{"formula": "(NS2)7(NTeS)(AsF6)8", "sg": "Cm", "xc": "rev-vdW-DF2", "unit cell volume (Z = 2) [Å³]": 2586}
{"formula": "CrWI₂Cl₄", "sg": "P1̄, #2", "xc": "r2SCAN meta-GGA", "unit cell volume [Å³]": 249.8, "number of atoms in the cell": 8, "volume per atom [Å³]": 31.23}
{"formula": "Cu₂NiTi₃(PO₄)₆", "sg": "P1, #1", "xc": "r2SCAN+U", "unit cell volume (36 atoms) [Å³]": 432.0}
{"formula": "orthorhombic PdSe2", "sg": "Pbca", "xc": "LAK", "unit cell volume [Å³]": 302.6, "number of formula units Z": 4}
{"formula": "AgMgN (silver magnesium nitride)", "sg": "P6₃/mmc, #194", "xc": "PET-OMat-S (machine-learned potential)", "unit cell volume (Z = 2) [Å³]": 87.75}
{"formula": "Li4H16As3PC4O12", "sg": "P1", "xc": "HSE06+D3", "unit cell volume [Å³]": 408.9, "number of atoms in the cell": 40, "volume per atom [Å³]": 10.22}
{"formula": "Pd-Li-Ag compound Pd₄LiAg₂", "sg": "Immm, #71", "xc": "SevenNet-0 (machine-learned potential)", "unit cell volume [Å³]": 222.4, "number of formula units Z": 2}
{"formula": "In4GaP5", "sg": "I-4m2", "xc": "DFT-LDA", "unit cell volume [Å³]": 476.3, "number of atoms in the cell": 20}
{"formula": "3R-molybdenum(IV) selenide", "sg": "R3m, #160", "xc": "r2SCAN+D3(BJ)", "unit cell volume (hexagonal axes, Z = 3) [Å³]": 184.1}
{"formula": "Nb₄Rh₄SbP₃", "sg": "P4̄3m, #215", "xc": "r2SCAN meta-GGA", "unit cell volume [Å³]": 208.8, "number of formula units Z": 1}
{"formula": "Ga₂S₂Te", "sg": "I4₁md, #109", "xc": "DFT (PBEsol)", "unit cell volume [Å³]": 502.4, "number of formula units Z": 4, "volume per atom [Å³]": 25.12}
{"formula": "Ga₂Al₂P₃As", "sg": "R3m, #160", "xc": "PET-OMat-S (machine-learned potential)", "unit cell volume (hexagonal axes) [Å³]": 516.9, "number of formula units Z": 3}
{"formula": "Co-Pd compound Co₇Pd", "sg": "P6̄m2, #187", "xc": "MACE-MPA-0 (machine-learned potential)", "unit cell volume (8 atoms) [Å³]": 92.36}
{"formula": "AuCu3-type PrSn₃", "xc": "r2SCAN meta-GGA", "unit cell volume (4 atoms) [Å³]": 109.2}
{"formula": "4H-zinc(II) sulfide", "xc": "DFT (PBEsol)", "unit cell volume [Å³]": 154.0, "number of formula units Z": 4}
{"formula": "rock-salt lead(II) selenide", "xc": "rev-vdW-DF2", "unit cell volume (8 atoms) [Å³]": 234.7}
{"formula": "double perovskite barium ferromolybdate", "xc": "MACE-MPA-0 (machine-learned potential)", "unit cell volume [Å³]": 552.7, "number of atoms in the cell": 40}
{"formula": "Ge₂Sn₃", "sg": "Imma, #74", "xc": "r2SCAN meta-GGA", "unit cell volume [Å³]": 602.5, "number of formula units Z": 4, "volume per atom [Å³]": 30.12}
{"formula": "BaCu₂GeS₄", "sg": "P3₁21, #152", "xc": "r2SCAN-L", "unit cell volume (24 atoms) [Å³]": 520.6, "volume per atom [Å³]": 21.69}
{"formula": "VPt8", "sg": "I4/mmm", "xc": "DFT (PBEsol)", "unit cell volume [Å³]": 265.0, "number of atoms in the cell": 18, "volume per atom [Å³]": 14.72}
{"formula": "hexagonal-diamond germanium", "sg": "P6₃/mmc, #194", "xc": "SevenNet-l3i5 (machine-learned potential)", "unit cell volume (4 atoms) [Å³]": 95.57}
{"formula": "pyrargyrite (Ag3SbS3)", "sg": "R3c", "xc": "r2SCAN meta-GGA", "unit cell volume (hexagonal axes) [Å³]": 958.0, "number of formula units Z": 6}
{"formula": "CeNCl", "sg": "P4/nmm, #129", "xc": "r2SCAN meta-GGA", "unit cell volume (6 atoms) [Å³]": 109.0}
{"formula": "Pd5SnSb", "sg": "P4/mmm", "xc": "r2SCAN meta-GGA", "unit cell volume (Z = 1) [Å³]": 121.5}